First-principles data

Q: What does DFT (r2SCAN) give for Ag3Zn2Al3 (P-1)?
A: The ħω_p is 6.92 eV, the Fermi velocity vF (rms) is 10.4 ×10⁵ m/s, the λ × ρ0 is 11.4 ×10⁻¹⁶ Ω m², the ħω_p,min is 6.22 eV, the maximum Drude plasma frequency is 7.41 eV and the resistivity scaling figure of merit ρλ for the best axis is 10.0 ×10⁻¹⁶ Ω m².

Task: estimate the HSE06 with r²SCAN's spin-orbit shift result for a bilayer with BiBrTe on top of In2Se3-tet.
Answer: calculated band gap of the bottom layer 1.50 eV

Task: estimate the r²SCAN+rVV10 result for Hg7SnP4Br6 (P213).
Answer: electric field gradient (EFG) Vzz at tin nuclei -11.0 ×10²¹ V/m² and ηQ(Sn) 0.00

Task: estimate the DFT (r2SCAN) result for the Zr4NbC5(001) surface (I4/mmm) (ZrC-terminated, with ZrC and NbC beneath).
Answer: mean in-plane tensile surface stress 2.8 N/m

Task: estimate the hybrid DFT (HSE06) result for C34H20 (C2).
Answer: calculated direct band gap 2.89 eV and calculated band gap in the presence of spin-orbit coupling 2.89 eV

Task: estimate the hybrid DFT (HSE06) result for C3H6IN3S2 (C2/c).
Answer: calculated Eg 3.44 eV

Q: What does r²SCAN shifted to the HSE06 gap give for Sc3Al3C2O5 (P63/mmc)?
A: The no(589 nm) is 2.65 and the refractive index nc at 589 nm is 2.50.

Task: estimate the DFT (r2SCAN) result for Ba2Cr3As2O2 (I4/mmm).
Answer: elastic modulus c11 142 GPa, elastic modulus c12 54.0 GPa, elastic modulus c13 50.5 GPa, elastic modulus c33 86.6 GPa, elastic modulus c44 52.5 GPa and elastic modulus c66 58.5 GPa